* Mn2Fe3Ni5 in P4/mmm: DFT (r2SCAN) (remark: doubtful: it relaxed to a cell whose proportions differ from the given one's by over 8%) unit cell volume 116.4 Å³, number of atoms in the cell 10
* TiNb2VN4 in Pmm2: mBEEF cell volume (Z = 1) 78.10 Å³
* In2SnSe in I-42d: DFT (r2SCAN) conventional cell volume (Z = 4) 530.1 Å³
* K2CuF4 in C2/m: SevenNet-l3i5 (machine-learned potential) unit cell volume 219.8 Å³, number of formula units Z 2
* MgHgZnSe3 in P3m1: DFT (PBEsol) unit cell volume (6 atoms) 123.8 Å³
* Ga2AlTe3 in C2/m: DFT (r2SCAN) volume of the unit cell 777.8 Å³, number of formula units Z 4
* AgHgSBr in Pmma: r2SCAN+rVV10 cell volume 417.0 Å³, number of atoms in the cell 16, volume per atom 26.06 Å³
* zircon-type TbVO4: r2SCAN, at 300 K with vibrations unit cell volume (24 atoms) 324.2 Å³
* SbSeI in Pnma: r2SCAN+rVV10 conventional cell volume 384.2 Å³, number of atoms in the cell 12, volume per atom 32.02 Å³
* RbScTe2 in P63/mmc: r2SCAN+D3(BJ) cell volume V (8 atoms) 267.9 Å³
* Heusler Co2MnGe: HSE06+D3 cell volume 179.8 Å³, number of formula units Z 4
* YV2B6 in P6/mmm: DFT (PBE) volume of the unit cell 81.36 Å³, number of formula units Z 1